DFT results

La3YSc4Pt8 in I4/mmm by r²SCAN (remark: doubtful) -> enthalpy of mixing ΔH_mix from the P4/mmm end members YScPt2 and LaScPt2 6.078 meV/atom